With r2SCAN, we obtain for Cu₂ZnO₂ (Pna2₁) a magnetic moment of 0.00 μB per formula unit.

Calculations on K₃CuAu₂Bi₂ (C2/m) with r²SCAN+rVV10 yield a total spin moment per formula unit of 0.00 μB.

With PBE, we obtain for C15 ZrIr₂ a magnetic moment of 0.00 μB/formula unit.

Calculations on LiSbVO₄ (P4₃22) with PBE+U (remark: another spin order may be lower) yield a net magnetic moment per formula unit of 1.00 μB.

With r²SCAN+rVV10, we obtain for LiFeS2 (Pna21) a magnetic moment of 0.00 μB/formula unit.

With r2SCAN, we obtain for GdOsRhSi2 (I-4m2) a magnetic moment of 0.00 μB/formula unit.

Calculations on MnFe₃Co₂ (Cmmm) with vdW-DF-cx (remark: another spin order may be lower) yield a magnetic moment per formula unit of 12.78 μB.

With r²SCAN+rVV10, we obtain for LuMnSi (Pnma) a magnetic moment of 0.00 μB per formula unit.

Calculations on FeH₃ (iron trihydride) (Pm-3m) with PBEsol+SOC (remark: other calculations of this phase find no net moment) yield a total magnetic moment of 0.59 μB/formula unit.

With WC, we obtain for CoAl (R-3m) (remark: another spin order may be lower) a magnetic moment per formula unit of 0.65 μB.

Calculations on Si₂O₃ (silicon sesquioxide) (P6₃22) with r2SCAN yield a magnetic moment per formula unit of 0.00 μB.

Calculations on InGe₃N₅ (Pna2₁) with r2SCAN yield a total spin moment of 0.00 μB per formula unit.

With r²SCAN+U, we obtain for Sr2GaMoO6 (P21/c) a total spin moment of 1.0 μB per formula unit.

Calculations on ScHO (I4₁md) with r2SCAN yield a total magnetic moment of 0.00 μB per formula unit.

Calculations on AgInS2 (R-3m) with PBE yield a total spin moment of 0.00 μB per formula unit.

With r²SCAN+rVV10, we obtain for Ti₂Si₂N₅ (R-3m) a net magnetic moment of 0.00 μB per formula unit.

With PBE+U, we obtain for Li₃Ti₂VO₆ (C2/m) a total magnetic moment of 0.00 μB/formula unit.

Calculations on ThSiI (P-3m1) with r²SCAN+rVV10 yield a net magnetic moment of 0.00 μB/formula unit.

Calculations on Ag4SnSe5 (P1) with r2SCAN yield a magnetic moment of 0.00 μB per formula unit.

Calculations on WRe₃C₂ (P-6m2) with r2SCAN yield a magnetic moment of 0.00 μB/formula unit.

With r²SCAN+rVV10, we obtain for Ga₂SbP (I-42d) a magnetic moment per formula unit of 0.00 μB.

Calculations on BiGaO₃ (Pbcm) with r²SCAN+U+rVV10 yield a magnetic moment of 0.00 μB/formula unit.

Calculations on VRh₃Pt₂ (Cmmm) with r2SCAN yield a net magnetic moment of 0.00 μB/formula unit.

With r2SCAN, we obtain for CsIr₂O₆ (Fd-3m) (remark: the magnetic order is undecided) a net magnetic moment of 0.00 μB/formula unit.